At the r²SCAN level, Ca₃Cu₂Al₉ (#71) shows an abs. cross section per particle volume (small sphere in water, 400–700 nm) of 12 μm²/μm³ and an abs. cross section per particle volume (small sphere in water, 700–1350 nm) of 4.7 μm²/μm³. According to r²SCAN, K₂PaTe₃O₁₂ (#166) has an abs. cross section per particle volume (small sphere in water, 400–700 nm) of 3.2 μm²/μm³ and an abs. cross section per particle volume (small sphere in water, 700–1350 nm) of 8.2 μm²/μm³. According to r²SCAN, Ti₈Mo₂Rh (#12) has an abs. cross section per particle volume (small sphere in water, 400–700 nm) of 12 μm²/μm³ and an abs. cross section per particle volume (small sphere in water, 700–1350 nm) of 4.0 μm²/μm³. At the r²SCAN level, Ca₃ZnAl (#63) shows an abs. cross section per particle volume (small sphere in water, 400–700 nm) of 35 μm²/μm³ and an abs. cross section per particle volume (small sphere in water, 700–1350 nm) of 5.9 μm²/μm³.